[DFT (r2SCAN)] Zr2Nb2C3O (R-3m, no. 166): logarithmic mean energy of the phonons that couple in r2SCAN = 24.5 meV, London penetration depth without defects in r2SCAN = 53 nm, coherence length without defects in r2SCAN = 47 nm, spread of the superconducting gap over the Fermi surface in r2SCAN = 33 %, product of λ and the phonons' mean square energy in r2SCAN = 964 meV²
[DFT (r2SCAN)] C14 Laves phase ScTc2 (P63/mmc): logarithmic mean energy of the phonons that couple in r2SCAN = 12.1 meV, London penetration depth without defects in r2SCAN = 73 nm, coherence length without defects = 7 nm, spread of the superconducting gap over the Fermi surface in r2SCAN = 48 %, product of λ and the phonons' mean square energy in r2SCAN = 434 meV²